At the r²SCAN+U level, Cs2MnVI6 [Fm-3m] shows an E_form of -1.17 eV/atom.